Computed values

## Na3RhH6 (Pnma)
r2SCAN results
vibrational entropy at 50 K: 16 J/(mol K)
vibrational entropy at 100 K: 53 J/(mol K)
vibrational entropy at 200 K: 118 J/(mol K)
vibrational entropy at 298 K: 167 J/(mol K)
vibrational entropy at 600 K: 282 J/(mol K)
vibrational entropy at 1000 K: 388 J/(mol K)